Computed values

At the r²SCAN level, hexagonal Ba₃OsN₃ in P6₃/m, no. 176 shows an interstitial electron count per f.u. of 0.13.
According to r²SCAN, orthorhombic BaCa₄Zn₂ in Cmmm, no. 65 has an interstitial electron count per f.u. of 0.31.